DFT results

monoclinic Sr3TaO6 [C2/m]
functional: HSE06
computed bandgap: 0.00 eV

Ca4Ag3Ge [R-3m], +0.8% uniaxial strain along [11-20]
functional: r²SCAN
computed bandgap: 0.00 eV

tetragonal TaV3CN3 [P4mm]
functional: HSE06
computed bandgap: 0.00 eV

orthorhombic TlNb13O33 [Pmmm]
functional: HSE06
computed bandgap: 2.35 eV

monoclinic TaPt2Se3 [P21/m]
functional: HSE06
computed bandgap: 0.00 eV

tetragonal Li2CeNiO4 [I-4m2]
functional: HSE06
computed bandgap: 3.84 eV

chalcopyrite AgGaTe2, (110) in-plane biaxial strain of +1.5%
functional: HLE17
computed bandgap: 0.78 eV
measured: unstrained AgGaTe2 (chalcopyrite, I-42d): band gap = 1.31 eV (300 K, direct)

Ta2RuN3 [P-6]
functional: r²SCAN
computed bandgap: 0.00 eV